DFT results

## AlB2-type TiB2 (space group P6/mmm, No. 191)
PET-OMAD-S (machine-learned potential) results
lowest optical phonon frequency at Γ (imaginary shown as negative): 503.5 cm-1
directionally averaged linear coefficient of thermal expansion (CTE) at 300 K: 5.741 ×10⁻⁶ K⁻¹
CTE perpendicular to c at 300 K: 2.079 ×10⁻⁶ K⁻¹
linear thermal expansion coefficient parallel to the c axis at 300 K: 13.07 ×10⁻⁶ K⁻¹
macroscopic Grüneisen parameter at 300 K: 1.415
isobaric heat capacity Cp at T = 300 K: 44.43 J/(mol K)
measured: linear thermal expansion coefficient 7.5 10⁻⁶/K (approximate mean value), linear thermal expansion coefficient 6.6 10⁻⁶/K (hexagonal, in the basal plane, 298 to 1273 K), linear thermal expansion coefficient 8.6 10⁻⁶/K (hexagonal, along c, 298 to 1273 K), heat capacity 43.8 J/(mol K)

## Ti2VC3 (space group I4/mmm, No. 139)
PET-OMAD-S (machine-learned potential) results
lowest optical phonon frequency at Γ (imaginary shown as negative): 232.2 cm-1
directionally averaged linear coefficient of thermal expansion (CTE) at 300 K: 6.384 ×10⁻⁶ K⁻¹
macroscopic Grüneisen parameter at 300 K: 1.590
isobaric heat capacity Cp at T = 300 K: 105.00 J/(mol K)
entropy at 298.15 K: 84.54 J/(mol K)

## chalcopyrite CdGeAs2
PBEsol results
lowest optical phonon frequency at Γ (imaginary shown as negative): 42.46 cm-1
directionally averaged linear coefficient of thermal expansion (CTE) at 300 K: 5.337 ×10⁻⁶ K⁻¹
macroscopic Grüneisen parameter at 300 K: 0.622
isobaric heat capacity Cp at T = 300 K: 94.56 J/(mol K)
entropy at 298.15 K: 150.40 J/(mol K)
measured: heat capacity 96 J/(mol K), standard entropy 164.1 J/(mol K)

## 4H-Ge, relaxed from P63/mmc
PET-OMAD-S (machine-learned potential) results
lowest optical phonon frequency at Γ (imaginary shown as negative): 48.00 cm-1
directionally averaged linear coefficient of thermal expansion (CTE) at 300 K: 10.04 ×10⁻⁶ K⁻¹
CTE perpendicular to c at 300 K: 8.138 ×10⁻⁶ K⁻¹
linear thermal expansion coefficient parallel to the c axis at 300 K: 13.85 ×10⁻⁶ K⁻¹
macroscopic Grüneisen parameter at 300 K: 1.115
isobaric heat capacity Cp at T = 300 K: 23.42 J/(mol K)
measured: Ge (Fd-3m): Grüneisen parameter 0.72 (at normal volume (V/V0 = 1)); Ge (cubic, Fd-3m): linear thermal expansion coefficient 5.7 10⁻⁶/K; Ge (diamond cubic, Fd-3m): linear thermal expansion coefficient 5.75 10⁻⁶/K (298 K); Ge (diamond, Fd-3m): linear thermal expansion coefficient 5.9 10⁻⁶/K (300 K), heat capacity 22.5 J/(mol K) (300 K)